First-principles data

formula & space group & case & method & result \\
\hline
V$_{3}$FeAl$_{2}$C$_{2}$ & P3m1, #156 & under biaxial strain of +2% in the (0001) plane, other dimensions fixed & SOGGA & magnetic moment per atom 0.2 μ_B/atom \\
ordered Hg$_{0.25}$Zn$_{0.75}$Se & Pmn2$_{1}$, #31 & conduction-band electrons & HSE06 with spin–orbit coupling & S (300 K, doping 1e+18 cm⁻³) -224 μV/K; S (300 K, doping 1e+19 cm⁻³) -77 μV/K \\